Computed values

When TiTa$_3$ in Fm$\bar{3}$m, cubic is calculated with LDA, the DOS near E$_F$ (about ±0.2 eV) is 1.646 states/eV per atom and the avg. Fermi velocity v$_F$ is 4.433 10⁵ m/s.

When Th2Zn17-type Sm$_2$Zn$_{17}$ is calculated with r²SCAN, the C$_{abs}$/V of a small sphere in water (400–700 nm) is 8.8 μm²/μm³ and the C$_{abs}$/V of a small sphere in water (700–1350 nm) is 4.3 μm²/μm³.

We ran r²SCAN on Hf2TiNi3PdAs4 in Pm and found that its Pd 4d orbital occupancy per atom is 9.1, its band center ε_4d − E$_F$ of occupied Pd states is -3.99 eV, its As 4s orbital occupancy per atom is 1.5, its band center ε_4s − E$_F$ of occupied As states is -12.28 eV, its As 4p orbital occupancy per atom is 3.8 and its band center ε_4p − E$_F$ of occupied As states is -4.47 eV.

We ran r2SCAN+rVV10 on BiICl$_4$ in C2/c, monoclinic and found that its m*$_{DOS}$,h is 2.7 m0, its effective density of states for holes at T = 300 K is 1.1e+20 cm^-3 and its ΔE(VB1–VB2) is 0.15 eV.

We ran r2SCAN+U and HSE06 on mullite-type LaMn$_2$O$_5$ and found that its electronic part of the relative permittivity (ε$_{el}$) is 5.24, its vibrational part of the static dielectric constant is 9.44, its refractive index (RI) is 2.29, its birefringence Δn is 0.299, its reflectance in the transparent region below the gap is 0.154 and its electronic contribution to the polarizability is 13.5 Å³ per formula unit.

We ran r²SCAN on Y$_2$Ni$_4$Sn$_3$ in Cmce, orthorhombic and found that its Y 4d orbital occupancy per atom is 2.2, its band center ε_4d − E$_F$ of occupied Y states is -2.59 eV, its Ni 3d orbital occupancy per atom is 8.9, its band center ε_3d − E$_F$ of occupied Ni states is -1.91 eV, its Sn 5s orbital occupancy per atom is 1.4 and its band center ε_5s − E$_F$ of occupied Sn states is -8.19 eV.

When HfCu$_4$Zn$_4$ in I4/mmm, tetragonal is calculated with r²SCAN, the optical dielectric constant (real part, 633 nm) is -5.8 and the imaginary part of the dielectric function at 633 nm is 24.

When SrYPt2P2 in P-3m1 is calculated with r²SCAN, the formation energy from the elements is -1.4 eV per atom.

When GaAl2BP4 in R3m (-2.4% biaxial strain in the (0001) plane) is calculated with r²SCAN, the total (electronic + ionic) dielectric constant is 10.

We ran r2SCAN+rVV10 on monoclinic C₁₃H₉CoNO₅ in C2/c and found that its B/G is 3.06, its longitudinal wave velocity is 5.00 km/s, its transverse sound velocity is 2.39 km/s, its average acoustic velocity is 2.69 km/s, its T$_{Debye}$ is 364 K and its theoretical minimum κ$_L$ is 1.1 W m-1 K-1.

When Hf2ON2 in C2/m is calculated with r²SCAN, the calculated smallest direct gap is 2.65 eV and the calculated energy gap including spin-orbit interaction is 2.39 eV.

We ran HSE on C19H16O in Cc and found that its calculated smallest direct gap is 3.08 eV and its calculated energy gap including spin-orbit interaction is 3.08 eV.